Calculated properties

Within PBEsol+D3(BJ), SrCdCu4O6 (Pmm2, no. 25) (remark: doubtful: it includes the strain energy of another functional's geometry) is found to have an energy relative to the composition-weighted average of SrCu2O3 and CdCu2O3 in their Pmmn forms of 8.619 meV atom⁻¹.